Calculated properties

When a Ca vacancy (V(Ca)) in CaZr2TeO8 [Cmmm, no. 65] (at the defect's most favorable μ limit) is calculated with r²SCAN with HSE06 band edges (remark: further charges may be stable), the formation energy with Fermi level at valence band top (charge +2) is 2.79 eV, the formation energy with Fermi level at valence band top (charge 0) is 4.22 eV, the formation energy with Fermi level at valence band top (charge -1) is 5.15 eV and the formation energy with Fermi level at valence band top (charge -2) is 6.54 eV.

When a Cu vacancy (V(Cu)) in CuGaTeS [Cc, no. 9] (at the defect's most favorable μ limit) is calculated with r²SCAN with HSE06 band edges, the formation energy with Fermi level at valence band top (charge 0) is 0.58 eV and the formation energy with Fermi level at valence band top (charge -1) is 0.61 eV.

We ran r²SCAN with HSE06 band edges on an Al-on-Y antisite (Al(Y)) in Sr6Y2Al4O15 [C2, no. 5] (at the defect's most favorable μ limit) (remark: further charges may be stable) and found that its formation energy with Fermi level at valence band top (charge 0) is 1.22 eV, its formation energy with Fermi level at valence band top (charge -1) is 6.78 eV and its formation energy with Fermi level at valence band top (charge -2) is 11.98 eV.

We ran r²SCAN with HSE06 band edges on N on Sb's site in Ti2Ni2GaSb [I-42d] (in the growth that favours it most) (remark: further charges may be stable) and found that its formation energy with Fermi level at valence band top (charge +2) is 6.34 eV, its formation energy with Fermi level at valence band top (charge 0) is 6.09 eV, its formation energy with Fermi level at valence band top (charge -1) is 6.60 eV, its formation energy with Fermi level at valence band top (charge -3) is 8.21 eV and its formation energy with Fermi level at valence band top (charge -4) is 9.16 eV.

We ran r²SCAN with HSE06 band edges on a F substitutional on S (F(S)) in mohite (dicopper tin trisulfide) (4a site at x = 0.37, y = 0.09, z = 0.12, growth conditions giving the lowest defect formation energy) (remark: further charges may be stable) and found that its formation energy with Fermi level at valence band top (charge -1) is 1.69 eV and its formation energy with Fermi level at valence band top (charge -2) is 2.94 eV.

When a F substitutional on Te (F(Te)) in BaY2Te4 [Pnma, no. 62] (4c site (0.37, 0.25, 0.53), most favorable growth conditions for this defect) is calculated with r²SCAN+rVV10 with HSE06 band edges, the formation energy with Fermi level at valence band top (charge +1) is 0.07 eV and the formation energy with Fermi level at valence band top (charge 0) is 1.45 eV.

We ran r²SCAN with HSE06 band edges on a Se vacancy (V(Se)) in Cu2CdGeSe2S2 [C2, no. 5] (at the defect's most favorable μ limit) (remark: further charges may be stable) and found that its formation energy with Fermi level at valence band top (charge 0) is 1.51 eV.

When a F substitutional on O (F(O)) in BiMgVO5 [P21/c, no. 14] (Wyckoff site 4e at 0.24, 0.03, 0.98, growth conditions giving the lowest defect formation energy) is calculated with r²SCAN with HSE06 band edges (remark: further charges may be stable), the formation energy with Fermi level at valence band top (charge +1) is -2.20 eV and the formation energy with Fermi level at valence band top (charge 0) is 0.87 eV.

We ran r²SCAN+rVV10 with HSE06 band edges on a Li substitutional on Mg (Li(Mg)) in MgZnSe2 [P-4m2, no. 115] (at the defect's most favorable μ limit) and found that its formation energy with Fermi level at valence band top (charge +1) is 0.96 eV, its formation energy with Fermi level at valence band top (charge 0) is 0.99 eV and its formation energy with Fermi level at valence band top (charge -1) is 1.60 eV.

When an In vacancy (V(In)) in hexaindium heptasulfide [P21/m, no. 11] (Wyckoff site 2e at 0.47, 0.25, 0.78, growth conditions giving the lowest defect formation energy) is calculated with r²SCAN with HSE06 band edges, the formation energy with Fermi level at valence band top (charge +3) is -0.45 eV, the formation energy with Fermi level at valence band top (charge +2) is -0.13 eV, the formation energy with Fermi level at valence band top (charge +1) is -0.18 eV and the formation energy with Fermi level at valence band top (charge -1) is 0.18 eV.

We ran r²SCAN+rVV10 with HSE06 band edges on a N vacancy (V(N)) in C14H10N6S4Zn [P21212, no. 18] (4c site (0.11, 0.05, 0.4), in equilibrium with the host's decomposition products) (remark: further charges may be stable) and found that its formation energy with Fermi level at valence band top (charge +1) is 1.13 eV and its formation energy with Fermi level at valence band top (charge 0) is 2.23 eV.

We ran r²SCAN with HSE06 band edges on Mg on In's site in wolframite InTaO4 [P2/c] (in the growth that favours it most) and found that its formation energy with Fermi level at valence band top (charge +1) is 1.76 eV, its formation energy with Fermi level at valence band top (charge 0) is 1.66 eV and its formation energy with Fermi level at valence band top (charge -1) is 2.69 eV.

We ran r²SCAN+rVV10 with HSE06 band edges on Pr on In's site in ScInSe2 [R3m] (in the growth that favours it most) (remark: further charges may be stable) and found that its formation energy with Fermi level at valence band top (charge +2) is 1.24 eV and its formation energy with Fermi level at valence band top (charge 0) is 1.28 eV.

When a N vacancy (V(N)) in Mg3ZrTi2N6 [C2/m, no. 12] (Wyckoff position 8j (0.25, 0.17, 0.27), chemical potential limit giving the lowest defect formation energy) is calculated with r²SCAN with HSE06 band edges (remark: further charges may be stable; By its imaginary polar vibration the perfect crystal would distort at 0 K, and these numbers are for the undistorted form), the formation energy with Fermi level at valence band top (charge +3) is -3.00 eV, the formation energy with Fermi level at valence band top (charge +2) is -2.05 eV, the formation energy with Fermi level at valence band top (charge +1) is -0.60 eV and the formation energy with Fermi level at valence band top (charge 0) is 0.91 eV.

When a Si substitutional on Al (Si(Al)) in quartz-type aluminum arsenate (at the defect's most favorable μ limit) is calculated with r²SCAN with HSE06 band edges, the formation energy with Fermi level at valence band top (charge +1) is -2.61 eV and the formation energy with Fermi level at valence band top (charge -1) is 7.54 eV.

We ran r²SCAN+rVV10 with HSE06 band edges on Br on Se's site in YScSe3 [C2/m] (site 4i at 0.25 0 0.74, in the growth that favours it most) and found that its formation energy with Fermi level at valence band top (charge +1) is -1.07 eV and its formation energy with Fermi level at valence band top (charge 0) is 0.35 eV.